DFT results

| crystal | symmetry | method | result | experimental value |
|---|---|---|---|---|
| LiSnBr3 | R-3c | r2SCAN+rVV10 | density 3.88 g/cm3; crystal binding energy relative to isolated atoms 3.03 eV per atom | - |
| NbI3Br2 | P-1 | r2SCAN+rVV10 | density 4.94 g/cm3; crystal binding energy relative to isolated atoms 3.06 eV per atom | - |
| SrAl2O4 | I-4 | r²SCAN | density 3.34 g/cm3; formation energy with respect to competing phases 62 meV per atom; crystal binding energy relative to isolated atoms 6.17 eV per atom | - |
| ZnHfF6 | R-3 | r²SCAN | density 5.13 g/cm3 | - |
| fluorite CaF2 | - | r2SCAN+rVV10 | density 3.26 g/cm3; crystal binding energy relative to isolated atoms 5.62 eV per atom | density = 3.181 g/cm³ (fluorite, 293 K, X-ray density), cohesive energy = 1548 kJ/mol (enthalpy of atomization) |
| MnVO3 | Pna21 | r²SCAN | density 4.71 g/cm3; formation energy with respect to competing phases 21 meV per atom; crystal binding energy relative to isolated atoms 5.67 eV per atom | - |
| La4SbP3 | Pm-3m | GGA-PBEsol | density 5.612 g/cm3; average nearest-neighbor distance ⟨dNN⟩ 3.054 Å; length of lattice vector a 6.108 Å; mean P–neighbor distance (6 nearest neighbors) 3.054 Å; mean Sb–neighbor distance (6 nearest neighbors) 3.054 Å | - |
| VWO4 | I41md | r²SCAN | density 7.61 g/cm3; formation energy with respect to competing phases 24 meV per atom; crystal binding energy relative to isolated atoms 6.42 eV per atom; DOS(EF) 0.15 per eV per atom | - |
| CaZn3 | P63/mmc | GGA-PBE | density 4.83 g/cm3; formation energy with respect to competing phases 65 meV per atom; crystal binding energy relative to isolated atoms 1.51 eV per atom; DOS(EF) 0.45 per eV per atom | - |
| YP2O6F | I212121 | r²SCAN | density 3.24 g/cm3; formation energy with respect to competing phases 33 meV per atom; crystal binding energy relative to isolated atoms 5.82 eV per atom | - |
| CuFeSiO4 | Imma | r2SCAN+U | density 5.02 g/cm3; formation energy with respect to competing phases 122 meV per atom | - |
| SnP3 | R-3m | r²SCAN | density 4.13 g/cm3; crystal binding energy relative to isolated atoms 3.38 eV per atom; DOS(EF) 0.21 per eV per atom | density = 4.1 g/cm³ (273 K) |